First-principles data

a (010)-oriented SnSc surface (No. 63) was studied in DFT-r2SCAN, where its E_surf equals 0.8 J/m2.